r²SCAN+rVV10, harmonic predicts that ThOs2P2 in Pnma has an upper edge divided by lower edge of the lowest-frequency gap in the r2SCAN phonon spectrum (set to 1 without a gap) of 1.48, a zero-point vibrational energy (ZPVE) from the r2SCAN meta-GGA of 41.1 meV per atom and a DFT (r2SCAN) vibrational entropy at T = 298 K of 144.0 J/(mol K).
r²SCAN, harmonic gives silver zinc indium sulfide (AgZn$_2$InS$_4$) in No. 121 an upper edge divided by lower edge of the lowest-frequency gap in the r2SCAN phonon spectrum (set to 1 without a gap) of 1.38, a zero-point vibrational energy (ZPVE) from the r2SCAN meta-GGA of 35.6 meV per atom and a DFT (r2SCAN) vibrational entropy at T = 298 K of 266.4 J/(mol K).